α-Ta2C, applied [11-20]–[1-100] shear of +1.2% / DFT-PBEsol (remark: doubtful) / mean Fermi speed: 4.043 10⁵ m/s
ZrPdHg2 [P4/mmm, #123] / TPSS (remark: doubtful) / mean Fermi speed: 3.916 10⁵ m/s
WZn2Ag [P4/mmm, #123] / hybrid DFT (HSE06) (remark: doubtful) / mean Fermi speed: 9.020 10⁵ m/s
InBi [P4/nmm, #129], biaxially strained by +4.5% in the (100) plane, cell otherwise fixed / DFT-PBEsol (remark: doubtful) / mean Fermi speed: 6.118 10⁵ m/s
W2IrRu [Cmmm, #65] / hybrid DFT (HSE06) (remark: doubtful) / mean Fermi speed: 6.624 10⁵ m/s
YbPt [Pm-3m, #221], biaxial ε_∥ = +2.4%, (111) plane / DFT (r2SCAN) (remark: doubtful) / mean Fermi speed: 0.348 10⁵ m/s
MoAu [P21/m, #11] / BEEF-vdW / mean Fermi speed: 5.713 10⁵ m/s
Ba2PtGa [R3m] / TM (remark: doubtful) / mean Fermi speed: 2.386 10⁵ m/s